Computed values

| Compound | Symmetry | Case | Theory | Remark | Result | measured |
|---|---|---|---|---|---|---|
| Au5In4Ge | P1 | - | r2SCAN | - | formation enthalpy -0.16 eV per atom | - |
| BaSiP2 | C2/c | - | r²SCAN+rVV10 | - | phonon free energy Fph(50 K) 43 meV/atom; phonon free energy Fph(100 K) 40 meV/atom; phonon free energy Fph(200 K) 23 meV/atom; phonon free energy Fph(298 K) -3 meV/atom; phonon free energy Fph(600 K) -124 meV/atom; phonon free energy Fph(1000 K) -341 meV/atom | - |
| Sc2MgCu3 | P-3m1 | - | r2SCAN | - | ε′(633 nm) -5.8; imaginary relative permittivity (2nk) at 633 nm 7.6 | - |
| substitutional Sn on the Si site at the GaP/Si(001) interface | - | 2D concentration of 1.69×10¹⁴ atoms per cm² | HSE06 | - | energy change on moving the impurity from bulk silicon to the interface -0.08 eV; band offset shift (GaP − Si) 0.03 eV | - |
| Ir2CoPdSi2 | P3m1 | - | HISS | - | net magnetic moment μ 0.33 Bohr magnetons per atom | - |
| BiZrO4 | P-1 | - | r2SCAN | - | Bi 6s electron count per atom (filled states) 1.4; centroid of the occupied Bi 6s PDOS (E_VBM = 0) -8.39 eV; Bi 6p electron count per atom (filled states) 1.1; centroid of the occupied Bi 6p PDOS (E_VBM = 0) -4.17 eV; Zr 4d electron count per atom (filled states) 1.7; centroid of the occupied Zr 4d PDOS (E_VBM = 0) -3.50 eV | - |
| Sr4RhPd | C2/c | - | r2SCAN | - | average net Bader charge per Sr atom 1.07 e; average net Bader charge per Rh atom -2.07 e; average net Bader charge per Pd atom -2.21 e | - |
| Pr2Cd3Sb4 | P-3m1 | - | r²SCAN+rVV10 | - | average volume per atom 31.0 Å³ per atom | - |
| zircon-type ZrSiO4 | I41/amd | Mo(i) migration, +6 charge state | HSE06 | - | migration energy along [0 0 1] 1.40 eV | - |
| antiperovskite Sc3InN | Pm-3m | -3% uniaxial strain along [111] | r2SCAN | - | lowest Γ-point phonon frequency excluding acoustic modes (imaginary reported as negative) 152.3 cm⁻¹ | - |
| Ni3Si | Pm-3m | - | r2SCAN | - | formation enthalpy -0.44 eV per atom | formation enthalpy = -149 kJ/mol (298 K) |
| baddeleyite (zirconia) | - | complex formed by an interstitial fluorine atom and nitrogen replacing oxygen | r2SCAN | N_O–F_i(+4) can rearrange into a lower defect; the host may rearrange around N_O–F_i(+4); N_O–F_i can rearrange into a lower defect; the host may rearrange around F_i(0); F_i can rearrange into a lower defect | complex binding energy (N(O)^4+ + F(i)^0 -> (N(O)-F(i))^4+, isolated defects minus complex) 1.91 eV | - |